First-principles data

| Compound | Symmetry | Theory | Remark | Result |
|---|---|---|---|---|
| Ba1 O6 Pb1 U1 | No. 63 | r²SCAN | - | unit cell volume 547.9 Å³; number of atoms in the cell 36; volume per atom 15.22 Å³ |
| Ag8 Nb1 V1 | No. 65 | r²SCAN | - | volume of the conventional unit cell (20 atoms) 337.0 Å³ |
| Cu1 Y1 Zn1 | No. 189 | PET-MAD-S 1.6 (machine-learned potential) | - | unit cell volume (Z = 3) 167.4 Å³ |
| Cl6 Cs1 In1 K1 Lu1 | No. 146 | PBEsol | - | volume of the unit cell (hexagonal axes) 972.2 Å³; number of formula units Z 3; volume per atom 32.41 Å³ |
| N4 O1 Ti5 | No. 166 | r²SCAN | - | unit cell volume (hexagonal axes, 30 atoms) 286.5 Å³ |
| Ag2 S1 Te1 | No. 36 | r2SCAN+rVV10 | - | volume of the unit cell 387.8 Å³; number of formula units Z 4 |
| As2 K2 S6 Sn1 | No. 147 | MACE-MPA-0 (machine-learned potential) | - | unit cell volume (11 atoms) 287.1 Å³; volume per atom 26.10 Å³ |
| Co1 Ge2 Ni1 Si2 Zr4 | No. 8 | PBEsol | - | cell volume 320.2 Å³; number of atoms in the cell 20; volume per atom 16.01 Å³ |
| Al1 Li1 Ni2 | No. 123 | r²SCAN | - | volume of the conventional unit cell 44.74 Å³; number of atoms in the cell 4 |
| Li4 N2 Ni1 | No. 71 | HSE06 | not the ground state | cell volume V (Z = 2) 173.6 Å³ |
| Fe1 Ga3 Ir1 Ti3 | No. 174 | HSE06 | - | cell volume (8 atoms) 119.2 Å³ |
| Ag1 C1 Zr3 | No. 63 | r²SCAN | - | unit cell volume 367.0 Å³; number of formula units Z 4 |
| Ca2 Ga3 Mg1 | No. 166 | AM05 | - | cell volume V (hexagonal axes) 387.6 Å³; number of formula units Z 3; volume per atom 21.53 Å³ |
| NaCaAlH2F4 | P321 | r2SCAN+rVV10 | - | unit cell volume 334.5 Å³; number of atoms in the cell 27; volume per atom 12.39 Å³ |
| PbAl2Te4 | Cccm | r2SCAN+rVV10 | - | unit cell volume (28 atoms) 899.9 Å³ |
| N3 Nb1 Ti1 V1 | No. 44 | MACE-MPA-0 (machine-learned potential) | - | cell volume 116.3 Å³; number of formula units Z 2; volume per atom 9.694 Å³ |
| TiRu3Al2 | Cmmm | PBEsol | - | volume of the conventional unit cell (Z = 2) 162.4 Å³ |
| dimolybdenum nitride (Mo$_2$N) | No. 59 | HSEsol | - | cell volume V 69.06 Å³; number of formula units Z 2 |
| CaPdBi | Pnma | r²SCAN | - | volume of the unit cell (12 atoms) 290.2 Å³ |
| cobalt metal (Co) | No. 225 | vdW-DF-cx | - | conventional cell volume 41.72 Å³; number of atoms in the cell 4 |
| C$_{16}$H$_8$Br$_2$As$_2$O$_2$ | No. 14 | HSE06+D3 | doubtful: the cells may differ in a second way, such as a distortion that only some of them made, so their differences needn't come from the stated change | unit-cell volume (60 atoms) 742.5 Å³ |
| Zn5S3Se2 | R3m | Stillinger-Weber (force field) | - | unit cell volume (hexagonal axes) 630.6 Å³; number of formula units Z 3 |
| bulk Janus 3R-MoSSe | - | r2SCAN+rVV10 | - | cell volume (hexagonal axes, 9 atoms) 173.2 Å³ |
| Cd2 Hg2 Mg1 Te5 | No. 119 | r²SCAN | - | unit cell volume 701.5 Å³; number of formula units Z 2; volume per atom 35.08 Å³ |